Computed values

HSE06 gives Pb3P2Se6 (P-3, #147) (uniaxial strain ∥ [1-100]: +1%) a cell length c of 6.748 Å, a density of 6.041 g/cm³, an average nearest-neighbor distance ⟨d_NN⟩ of 2.489 Å, a minimum first-shell distance around P of 2.264 Å, a longest P–X distance (X = first-shell neighbor) of 2.267 Å and a mean ε_trans of -0.391 %. r²SCAN predicts that Al5C3N (P63mc) (-3% biaxial strain in the (10-10) plane) has a cell length c of 21.03 Å, a density of 3.161 g/cm³, an average nearest-neighbor distance ⟨d_NN⟩ of 1.889 Å, a minimum first-shell distance around Al of 1.807 Å, a longest Al–X distance (X = first-shell neighbor) of 2.064 Å and an out-of-plane strain ε_⊥ for the (10-10) orientation of 1.662 %. In experiments on unstrained Al5C3N (P63mc), the density is 3.039 g/cm³ (X-ray density, X-ray diffraction). In experiments on unstrained Al5C3N (hexagonal, P63mc), a = 3.287, c = 21.634 Å. r²SCAN gives Ba4Hf3Se10 (I4/mmm, #139) (remark: doubtful) a cell length c of 37.11 Å. HSE06 gives BaCo2F6 (P-31m, #162) (uniaxial strain ∥ [11-20]: +1.6%) a cell length c of 5.511 Å, a density of 4.287 g/cm³, an average nearest-neighbor distance ⟨d_NN⟩ of 2.113 Å, a minimum first-shell distance around Co of 2.051 Å, a longest Co–X distance (X = first-shell neighbor) of 2.065 Å and a mean ε_trans of -0.623 %.